r²SCAN gives NiSc<sub>2</sub>Mg (P4/mmm) an enthalpy of formation of -0.28 eV per atom.

r²SCAN predicts that RhCoY<sub>2</sub> (Amm2) has a Co–Rh nearest-neighbor distance of 2.53 Å, an Y–Rh nearest-neighbor distance of 2.87 Å and an Y–Co nearest-neighbor distance of 2.91 Å.

r²SCAN gives BaIrO3 (P63mc) an enthalpy of formation of -1.82 eV per atom.

r2SCAN + spin-orbit coupling gives free holes in Ba<sub>2</sub>GeTe<sub>2</sub>Se<sub>2</sub> (P2<sub>1</sub>/m) (remark: The undoped crystal's own electrons and holes change the coefficient by 10 μV/K or more up to 10¹⁸ per cm³ at 900 K, and the second set's often at heavier doping and lower temperature too. Those values hang on the gap, and on giving electrons and holes the same relaxation time. r2SCAN usually makes a gap too narrow. HSE06 gives these bands a gap of 1.42 eV) a peak thermoelectric power factor per relaxation time at 300 K of 3.3 ×10¹⁰ W/(m K² s), a peak thermoelectric power factor per relaxation time at 600 K of 8.4 ×10¹⁰ W/(m K² s) and a peak thermoelectric power factor per relaxation time at 900 K of 13 ×10¹⁰ W/(m K² s).

r²SCAN predicts that a (110)-oriented fluorite PaO<sub>2</sub> surface (film 9.5 angstroms in thickness) has a workfunction of 2.13 eV.

HSE06 predicts that MoY<sub>2</sub>O<sub>6</sub> (Aea2) (using the Bi<sub>2</sub>MoO<sub>6</sub> cell parameters) has a calculated energy band gap of 4.13 eV.

r2SCAN and r2SCAN+rVV10 gives cotunnite-type PbBr2 (Pnma) a static dielectric constant of 31.7. When it is measured, the static permittivity is 30 (C23, at 0.5 to 1 MHz).

rev-vdW-DF2 gives SnO<sub>2</sub> (P-3m1) a lowest optical-branch frequency at the BZ center (negative for an imaginary mode) of 391.6 cm⁻¹.